First-principles data

Q: What does GGA-PBEsol give for Ir2Pt3 (space group R-3m)?
A: The unit cell volume (hexagonal axes, Z = 3) is 219.7 Å³.

Q: What does r²SCAN give for Ca4NiBN4 (space group P4/mmm)?
A: The unit cell volume (Z = 1) is 146.0 Å³.

Q: What does GGA-PBE give for zinc-blende GaN (space group F-43m)?
A: The unit cell volume (8 atoms) is 95.23 Å³.

Q: What does r²SCANh give for rhombohedral gadolinia (space group R-3c)?
A: The unit cell volume (hexagonal axes) is 458.3 Å³ and the number of atoms in the cell is 30.

Task: estimate the PET-OMAD-S (machine-learned potential) result for YSc2In2N5 (space group Amm2).
Answer: unit cell volume (Z = 4) 496.9 Å³ and volume per atom 12.42 Å³

Q: What does r²SCAN give for ScPt (space group Cmcm)?
A: The unit cell volume (16 atoms) is 289.8 Å³.

Task: estimate the BEEF-vdW result for Lu5Ge3 (space group P63/mcm).
Answer: unit cell volume 373.1 Å³ and number of formula units Z 2

Q: What does GGA-PBEsol give for orthorhombic NbVRh2Pt2Zn2 (space group C222)?
A: The unit cell volume (16 atoms) is 225.8 Å³ and the volume per atom is 14.11 Å³.

Q: What does r²SCAN give for hexagonal lanthana (space group P-3m1)?
A: The unit cell volume is 82.15 Å³ and the number of formula units Z is 1.

Task: estimate the GGA-PBEsol result for zinc-blende GaP (space group F-43m).
Answer: unit cell volume 160.9 Å³ and number of formula units Z 4

Q: What does r²SCAN give for monoclinic CaCd2IrO6 (space group P21/c)?
A: The unit cell volume (20 atoms) is 251.8 Å³.

Q: What does EAM (force field) give for cubic TiTaMoCo (space group F-43m)?
A: The unit cell volume (Z = 4) is 250.1 Å³.

Task: estimate the PET-MAD-S 1.6 (machine-learned potential) result for rhombohedral Ba2ZnSO6 (space group R-3m).
Answer: unit cell volume (hexagonal axes, Z = 6) 742.2 Å³

Task: estimate the BLYP result for tetragonal TaAg (space group P4/nmm).
Answer: unit cell volume 76.42 Å³ and number of formula units Z 2

Q: What does HSE give for RbSrAlF6 (space group P3m1)?
A: The unit cell volume (Z = 1) is 135.6 Å³.

Q: What does SG4 give for Pt4Cu3Sn (space group I4/mmm)?
A: The unit cell volume (16 atoms) is 226.8 Å³.

Task: estimate the r²SCAN+rVV10 result for orthorhombic GaSbTe (space group Pnma).
Answer: unit cell volume 361.6 Å³ and number of formula units Z 4

Q: What does r²SCAN give for Au2InGaSe2Te2 (space group C2)?
A: The unit cell volume is 464.0 Å³ and the number of formula units Z is 2.

Q: What does r²SCAN give for BaV2PdO8 (space group P-3)?
A: The unit cell volume is 170.2 Å³ and the number of formula units Z is 1.

Task: estimate the r²SCAN+rVV10 result for trigonal K2ThI6 (space group P-31m).
Answer: unit cell volume (Z = 1) 431.3 Å³

Task: estimate the r²SCAN result for cubic ScRhAuZn (space group F-43m).
Answer: unit cell volume 256.2 Å³ and number of formula units Z 4

Q: What does GGA-PBEsol give for body-centered cubic tungsten?
A: The unit cell volume is 31.37 Å³ and the number of atoms in the cell is 2.

Task: estimate the PET-OMAD-S (machine-learned potential) result for monoclinic YLuSi2O7 (space group C2).
Answer: unit cell volume 282.2 Å³, number of formula units Z 2 and volume per atom 12.83 Å³

Task: estimate the r²SCAN result for monoclinic Ti5NbC4 (space group C2/m).
Answer: unit cell volume (20 atoms) 246.2 Å³ and volume per atom 12.31 Å³